| compound | symmetry | system | theory | remark | formation energy with the Fermi level at midgap [eV] |
|---|---|---|---|---|---|
| trigonal SiC | P3m1, trigonal | substitutional Al on the C site, 1c site (2/3, 1/3, 0.95), most favorable growth conditions for the defect | r2SCAN with HSE06 band edges | - | 7.19 |
| tetragonal BaCuSF | P4/nmm, tetragonal | substitutional Pm on the Cu site, at the defect's most favorable μ limit | r2SCAN with HSE06 band edges | further charges may be stable | 4.86 |